Simulation summary

We ran r2SCAN meta-GGA on CaMg3O4 (Cmmm) and found that its magnetic moment per formula unit is 0.00 μB.
When PoO2 (Fm-3m) is calculated with r²SCANh, the net moment m per formula unit is 0.00 μB.
When lanthanum titanium nitride (LaTiN₂) (Pmmn, orthorhombic) is calculated with r2SCAN meta-GGA, the magnetic moment is 0.00 μB per formula unit.
We ran HSEsol on Cs2AgTaS4 (C2) and found that its magnetic moment per formula unit is 0.00 μB.
When CeRhIn5 (P4/mmm) is calculated with HSE06+D3 (remark: in its own antiferromagnetic order), the magnetic moment is 0.00 μB/formula unit.
We ran r2SCAN meta-GGA on Sr7LaV4O16 (P4mm) (remark: the magnetic order is undecided) and found that its magnetic moment per formula unit is 0.18 μB.
We ran r²SCAN+U on lithium iron oxide (LiFe₅O₈) (P4₃32, cubic) and found that its magnetic moment per formula unit is 5.00 μB.
We ran r²SCAN+U on Ni2Si(P2O7)2 (C2/c) and found that its magnetic moment is 0.00 μB per formula unit.
We ran r2SCAN meta-GGA on thorium copper tin antimonide (ThCuSnSb) (P4/nmm, tetragonal) and found that its total magnetic moment is 0.00 μB per formula unit.
When Ti2NbVO8 (Pmmm) is calculated with r2SCAN meta-GGA (remark: another spin order may be lower), the total magnetic moment per formula unit is 1.89 μB.
We ran r2SCAN meta-GGA on FeCo5Ga2 (R-3m) and found that its net magnetic moment is 10.81 μB per formula unit.
We ran DFT (PBE) on Pt₃Al₂ intermetallic (C2/m, monoclinic) and found that its magnetic moment is 0.00 μB per formula unit.